Calculations on CoSb2-type rhodium diphosphide with Boltzmann equation in r2SCAN yield a wave-like tunneling fraction of the lattice thermal conductivity at 300 K from the Boltzmann transport equation with r2SCAN of 0.0 % and a lattice thermal conductivity (κ_xx + κ_yy + κ_zz)/3 at 300 K (r2SCAN, BTE) of 43.48 W/m·K. With r2SCAN, we obtain for RuTe₂ (ruthenium ditelluride) (space group Pa3̄) a wave-like tunneling fraction of the lattice thermal conductivity at 300 K from the Boltzmann transport equation with r2SCAN of 2 %, a r2SCAN Boltzmann-transport lattice thermal conductivity anisotropy (highest/lowest direction) at 300 K of 1.00, a lattice contribution to the thermal conductivity along the least conducting axis at 300 K, calculated by solving the BTE with the r²SCAN functional of 17.06 W/m·K, a mean relative spectral width of the phonon modes at 300 K from Boltzmann transport theory at the r²SCAN level of 0.2 %, a maximum directional lattice thermal conductivity at 300 K from the Boltzmann transport equation with r2SCAN of 17.06 W/m·K and a phonon MFP at 50% of cumulative κ_L at 300 K from the Boltzmann transport equation with r2SCAN of 58.6 nm.